Computed values

2H-tungsten diselenide, molybdenum–hydrogen complex (Mo_W–Hᵢ); HSE; net spin moment (charge +1) 0 μB; net spin moment (charge 0) 1 μB
VTiS₃Se (P3m1); SCAN+rVV10; density of states within about 0.2 eV of the Fermi level 0.297 states/eV per atom; spin polarisation near the Fermi level 58.33 %; largest spin moment on one atom 1.266 μB
ScAlO₃(100)/BaSnO₃(110) heterojunction; r2SCAN+rVV10 with HSE06 band edges; valence offset (film less substrate) 0.275 eV; conduction offset (film less substrate) 4.23 eV
Fe-Pt-Ni compound FePtNi₁₀ (C2/m); HISS; density of states within about 0.4 eV of the Fermi level 0.183 states/eV per atom; spin polarisation near the Fermi level 5.76 %; largest spin moment on one atom 3.490 μB
B11 TiAg; r²SCAN; mean Bader basin volume (Ti) 13.8 Å³; mean Bader basin volume (Ag) 19.9 Å³
GaP₂O₆F (C2/c); r²SCAN; field gradient Vzz (F) 15.3 ×10²¹ V/m²; field gradient's asymmetry (F) 0.05
Fe₈SbAs₂P (Imm2); HSE (remark: doubtful: the cell isn't fully relaxed); density of states within about 0.4 eV of the Fermi level 0.311 states/eV per atom; spin polarisation near the Fermi level -20.70 %; largest spin moment on one atom 3.510 μB; energy of mixing from Fe4SbAs and Fe4AsP in the Imma structure 23.04 meV/atom
Cu₂O(SeO₄) (C2/c); r2SCAN+U; largest atomic moment 0.69 μB; magnetisation 0.00 T; lead of parallel spins over the best other order -10 meV per magnetic atom
Fe-Co-Al compound FeCo₄Al₃ (P4/mmm); r²SCAN (remark: the magnetic order is undecided); largest atomic moment 3.03 μB; magnetisation 0.70 T; size of the spin polarisation at Fermi level 45 %; lead of parallel spins over the best other order 0.0 meV per magnetic atom
Tl (P63/mmc); r²SCAN; shear modulus 5.6 GPa; Young's modulus 15.8 GPa; Poisson ratio 0.42; density 11.3 g/cm³; hydrostatic bulk modulus 31.7 GPa; universal anisotropy index 1.4 [measured: shear modulus 2.8 GPa (hexagonal), Young's modulus 8 GPa (298 K), Poisson's ratio 0.45 (α-Tl, hcp), density 11.87 g/cm³ (hexagonal, 293 K), bulk modulus 35.9 GPa (298 K, isothermal)]
Ca-Pd compound Ca₇Pd₃ (P6₃mc); r²SCAN; width of hyperbolic range 0.00 eV; mean interband ε2 from 800 to 2500 nm 35
Nb-Pd-Cu compound NbPd₆Cu₅ (Cmmm); r²SCAN; volume 13.7 Å³ per atom
PrRe4Si2 (Cmmm); r²SCAN; interband ε2 (0.5 eV) 24; interband ε2 (0.75 eV) 32; interband ε2 (1 eV) 22; interband ε2 (1.25 eV) 14; interband ε2 (1.5 eV) 16; interband ε2 (2 eV) 12
ScAlN₂(100) [wurtzite (11-20)]/Ba₅Ta₄O₁₅(0001) heterojunction; r2SCAN+rVV10 with HSE06 band edges; valence offset (film less substrate) 3.14 eV; conduction offset (film less substrate) 3.01 eV
Te₂O₃F₂ (P1̄), tellurium interstitial, under the most favorable growth conditions for the defect; r2SCAN+rVV10 with HSE06 band edges (remark: further charges may be stable); formation energy with Fermi level in mid gap 3.45 eV
yttrium cobalt boride YCo₄B (P6/mmm); r²SCAN; reflectance (450 nm) 53 %; reflectance (550 nm) 58 %; reflectance (633 nm) 62 %; reflectance (650 nm) 62 %
Nb-Au compound NbAu₈ (I4/mmm); r²SCAN; states at Fermi level with spin-orbit coupling 0.55 per eV per atom
C10H18Cl4CuN4 (P-1); HSE; sizes of the largest moments within atomic spheres (Cu) 0.67 μB
alpha-PbO2-type magnesium hydride; r²SCAN; electron mass (along c) 0.36 m_e; electron mass (along a) 0.56 m_e; electron mass (along b) 0.93 m_e
Ca2N (R-3m); revPBE; formation energy -0.64 eV per atom
stannite copper cadmium tin sulfide (I4̄2m), under uniaxial strain of +1.2% in the [001] direction; PET-OMAD-S (machine-learned potential) (remark: without LO-TO splitting); highest zone-center phonon frequency 333 cm⁻¹
wurtzite manganese(II) oxide (P6₃mc), temperature: 300 K; r2SCAN+U; cubic forces at classical thermal displacements percent of harmonic 24; four phonon percent of heat carrying phonons scattering 23; tunnelling percent of conductivity 0.00
Sb2TeS2 (C2/m); r2SCAN+rVV10; mean electron effective mass 0.61 electron masses
HfTe₆Cl₆ (Pbcm); r2SCAN+rVV10; electron density of states mass 5.7 m_e; effective density of conduction states at 300 K 3.4e+20 per cm³; distance to the next conduction band 0.00 eV; hole mass 2.1 m_e; hole density of states mass 4.3 m_e; effective density of valence states at 300 K 2.3e+20 per cm³
rubidium lithium zinc oxide RbLiZnO₂ (I4̄m2); r²SCAN; nearest neighbours (Li–O) 1.98 Å; nearest neighbours (Zn–O) 1.98 Å; nearest neighbours (Rb–O) 3.13 Å
half-Heusler ScPtSb (F4̄3m); r²SCAN; relative energy of the ZrBeSi-type form 369 meV per atom
sanguite (KCuCl3) (P21/c); HSE; calculated least direct gap 2.99 eV
CuIn₂AsS₂ (I4̄m2), conduction-band electrons; r2SCAN with spin–orbit coupling (remark: The undoped crystal's own electrons and holes change the coefficient by 10 μV/K or more up to 10¹⁸ per cm³ at 300 K, up to 10¹⁹ at 600 K and up to 10¹⁹ at 900 K, and the second set's often at heavier doping and lower temperature too. Those values hang on the overlap, and on giving electrons and holes the same relaxation time. r2SCAN can close a real gap); Seebeck coefficient at 600 K (doping 1e+18 per cm³) -54 μV/K; Seebeck coefficient at 600 K (doping 1e+19 per cm³) -75 μV/K; Seebeck coefficient at 600 K (doping 1e+20 per cm³) -49 μV/K
trititanium pentoxide (P2/c), (1 0 0)-oriented surface, top layer a half layer of O, then O and Ti; r2SCAN+U; mean surface energy 1.17 J/m²; filled surface states above valence top 0.16 eV; mean tensile surface stress averaged over directions -1.0 N/m
cesium gold fluoride Cs₃AuF₈ (P6₃mc); r²SCAN; calculated least direct gap with spin-orbit coupling 0.34 eV
mercury palladium fluoride HgPd₄F₁₂ (I4/mmm); r²SCAN; states at Fermi level with spin-orbit coupling 0.09 per eV per atom
NaZnP (P4/nmm), Fe on Zn's site, in the growth that favours it most; r2SCAN with HSE06 band edges; formation energy with Fermi level in mid gap 0.64 eV